With r2SCAN shifted to the HSE06 gap, we obtain for monoclinic BiMgGa2O6 (C2/c, monoclinic) a refractive index at 589 nm for light polarized at 28° to a of 1.96, a refractive index at 589 nm at 19° to the c axis of 2.46 and a refractive index nb at 589 nm of 2.49.

Calculations on hexagonal C (0001) on top of Te (10-10) with r2SCAN+rVV10 yield a shortest interatomic distance across the interface of 3.53 Å and an interface dipole potential step ΔV of -0.25 eV.

With r²SCAN, we obtain for orthorhombic CaAlSiO3N (Pnma, orthorhombic) a high-frequency dielectric constant ε∞ (r2SCAN) of 3.87.

With r²SCAN, we obtain for hexagonal Sn2TaNbSe4 (P-6m2, hexagonal) a Vzz at the Nb nucleus of -4.65 ×10²¹ V/m², a Nb-site field-gradient asymmetry parameter of 0.00, an absolute value of eQV_zz/h at the niobium nucleus of 36.0 MHz and a highest Nb NQR frequency of 6.00 MHz.

With r²SCAN, we obtain for FeCoAl2 (I4/mmm) a Fe 3d partial density of states at the Fermi level per eV per Fe atom of 0.33, a Co 3d partial density of states at the Fermi level per eV per Co atom of 0.28 and an Al 3p partial density of states at the Fermi level per eV per Al atom of 0.085.

Calculations on orthorhombic MoWSi4 (Cmmm, orthorhombic) (on the lattice of MoWGe4) with optB86b-vdW yield a computed bandgap energy of 0.00 eV.

With r²SCAN, we obtain for monoclinic Co10CuRu (Cm, monoclinic) (remark: doubtful: it includes the strain energy of another functional's geometry) a formation enthalpy of 0.10 eV atom⁻¹.

With r2SCAN + SOC, we obtain for monoclinic Fe3Pt5 (C2/c, monoclinic) an anisotropy constant K of 1.24 MJ/m³, a μ₀H_K of 2.6 T, a magnetic hardness parameter κ of 1.05, a theoretical (BH)_max of 280 kJ/m³ and a net spin magnetization of 1.19 T.

Calculations on ZnV3O8 (P21/m) with r2SCAN+U yield a NN V–O separation of 1.63 Å and a NN Zn–O separation of 1.94 Å.

Calculations on the (100) face of zinc-blende GeSi with r2SCAN+rVV10 (remark: may be polar) yield a surface energy σ of 1.47 J/m^2.

With GGA-PBEsol, we obtain for Ni_Mn in Heusler MnFe2Al (Fm-3m, cubic) (1 in 8) (remark: not the ground state) a DOS within ~0.4 eV of EF of 1.000 states/eV per atom, a spin polarisation near the Fermi level of 56.18 %, a cell spin magnetic moment of 15.14 μ_B and a maximum local spin moment of 2.165 μ_B.

With LDA, we obtain for orthorhombic La2NiP (Pnma, orthorhombic) a DOS within ~0.4 eV of EF of 0.776 states/eV per atom.

With r²SCAN, we obtain for monoclinic Nb2Te2S (P2_1/m, monoclinic) a worst-axis resistivity scaling figure of merit ρ0 × λ of 89.7 ×10⁻¹⁶ Ω m².

With HSE06 + SOC, we obtain for conduction-band electrons in hexagonal Zr2NiP2 (P6_3/mmc, hexagonal) a Seebeck coefficient S at T = 600 K and doping concentration 1e+18 cm⁻³ of -16 μV K⁻¹, a Seebeck coefficient S at T = 600 K and doping concentration 1e+19 cm⁻³ of -16 μV K⁻¹, a Seebeck coefficient S at T = 600 K and doping concentration 1e+20 cm⁻³ of -18 μV K⁻¹ and a Seebeck coefficient S at T = 600 K and doping concentration 1e+21 cm⁻³ of -30 μV K⁻¹.

With r2SCAN with HSE06 band edges, we obtain for N_As in monoclinic Ti2RhIrAs2 (Pm, monoclinic) (site 1b at 0.12 0.5 0.88) a trap level Et − Ev (-/0) of 0.93 eV, a trap depth Ec − Et (-/0) of 0.79 eV, a trap level Et − Ev (2-/-) of 1.02 eV, a trap depth Ec − Et (2-/-) of 0.71 eV, a trap level Et − Ev (3-/2-) of 1.13 eV and a trap depth Ec − Et (3-/2-) of 0.60 eV.

With r²SCAN, we obtain for tetragonal Sc2MoO6 (P4_2/mnm, tetragonal) a relative change in cell parameter a (%) for a relative volume change of 1% of 0.39 and a Δc/c0 in percent at a ΔV/V0 of 1% of 0.22.

Calculations on PrCdAsO (P4/nmm) with r²SCAN yield an average electron effective mass of 0.47 m0.

With r2SCAN+D3(BJ), we obtain for monoclinic Hf2VS4Se2 (Cm, monoclinic) a DOS within ~0.2 eV of EF of 0.308 states/eV per atom, a spin polarisation near the Fermi level of 76.79 % and a maximum local spin moment of 1.269 μ_B.

With r2SCAN + SOC, we obtain for hole carriers in monoclinic SrScO(AsO4) (C2/c, monoclinic) a Seebeck coefficient S at T = 600 K and doping concentration 1e+18 cm⁻³ of 751 μV K⁻¹, a Seebeck coefficient S at T = 600 K and doping concentration 1e+19 cm⁻³ of 553 μV K⁻¹, a Seebeck coefficient S at T = 600 K and doping concentration 1e+20 cm⁻³ of 354 μV K⁻¹ and a Seebeck coefficient S at T = 600 K and doping concentration 1e+21 cm⁻³ of 147 μV K⁻¹.

Calculations on orthorhombic rubidium hexafluorozirconate (Rb2ZrF6) (Cmcm, orthorhombic) with r2SCAN + SOC yield a hole-band spin splitting of 0.00 meV, a spin-splitting parameter α of the valence band of 0.00 eV Å, a spin-splitting energy ΔE (CB) of 0.00 meV and a linear spin-splitting coefficient of the conduction band of 0.00 eV Å.

Calculations on orthorhombic TmPdSn (Pnma, orthorhombic) with r²SCAN yield an unscreened Drude plasma energy of 4.00 eV, a lowest of the three principal unscreened plasma energies of 3.64 eV, an energy of the lowest-lying plasmon of 14.00 eV, a percentage of solar radiation absorbed by an opaque slab of 49 %, a VLT (10 nm film) of 35 % and a width of the photon-energy range with hyperbolic dispersion of 0.00 eV.

Calculations on rhombohedral K3Sc3SnS8 (R-3m, rhombohedral) (at 600 K) with r²SCAN yield a κL of 1.5 W/mK, a lattice thermal conductivity κ_pure of isotopically pure material of 1.5 W/mK, a κph with boundary scattering for 100 nm grains of 1.3 W/mK, a lattice thermal diffusivity of 0.87 mm²/s, a constant-volume heat capacity of 1.66 MJ/(m³ K) and a heat-capacity-weighted relative anharmonic linewidth (% of phonon frequency) of 4.7.

Calculations on rhombohedral KMg2Cd2As3 (R-3m, rhombohedral) with r2SCAN+rVV10 yield an electron DOS effective mass of 0.085 m0, a conduction band effective density of states Nc at 300 K of 6.2e+17 per cm³, an energy separation between the two lowest conduction bands of 0.21 eV, a mh of 0.40 m0, a hole density-of-states effective mass of 0.91 m0 and an effective valence band density of states (300 K) of 2.2e+19 per cm³.

Calculations on triclinic C18H16Cl2N2O2 (P-1, triclinic) with r2SCAN+rVV10 yield a mean Bader charge on carbon atoms of 0.17 e, a mean Bader charge on hydrogen atoms of 0.17 e, a mean Bader charge on oxygen atoms of -1.27 e, a mean Bader charge on nitrogen atoms of -1.34 e and a mean Bader charge on chlorine atoms of -0.26 e.

Calculations on monoclinic Sn3Se2S2 (C2/m, monoclinic) with r2SCAN+rVV10 yield a C44 of 1.5 GPa, a C55 of 6.0 GPa, a C66 of 21.8 GPa, a C15 of 0.2 GPa, a C25 of 0.0 GPa and a C35 of -0.7 GPa.

Calculations on monolayer InSe on Pd(111) with r2SCAN+rVV10 yield an unrelaxed work of separation W_sep of 1.21 J/m^2, a vertical distance between the monolayer and the surface of 2.25 Å, a work function Φ of the contact of 5.33 eV and a sheet-induced vacuum level shift of -0.557 eV.

Calculations on rhombohedral MgZnSe2 (R3m, rhombohedral) with r2SCAN+rVV10 yield a C11 of 93.3 GPa, a C12 of 42.4 GPa, a C13 of 36.9 GPa, a C33 of 103 GPa, a C44 of 17.7 GPa and a C14 of -8.1 GPa.

With r²SCAN, we obtain for La4Ag3O4S4 (I-42m) a formation enthalpy of -2.31 eV atom⁻¹.

With r²SCAN, we obtain for tetragonal LaSc5Ru4 (P4/mmm, tetragonal) an Im ε_inter at ħω = 3 eV of 13 and an Im ε_inter at ħω = 5 eV of 11.

With r²SCAN, we obtain for tetragonal Co4AuAl5 (P4/mmm, tetragonal) a modulus of rigidity of 92.7 GPa, an E-modulus of 235 GPa, a Poisson's ratio of 0.27, a D_calc of 7.64 g/cm³, a bulk modulus B of 170 GPa and a universal anisotropy index A^U of 0.29.

With r²SCAN, we obtain for tetragonal LaRhPdIn2 (P4/nmm, tetragonal) a Vzz at the La nucleus of 0.13 ×10²¹ V/m², a La-site field-gradient asymmetry parameter of 0.00, an absolute value of eQV_zz/h at the lanthanum nucleus of 0.668 MHz, a highest La NQR frequency of 0.143 MHz, a Vzz at the Pd nucleus of -1.12 ×10²¹ V/m² and a Pd-site field-gradient asymmetry parameter of 0.00.

With r²SCAN, we obtain for MgMnB24C4 (Imm2) a D_calc of 2.95 g/cm³, a decomposition energy (negative if stable) of 27 meV atom⁻¹ and an E_coh of 6.28 eV atom⁻¹.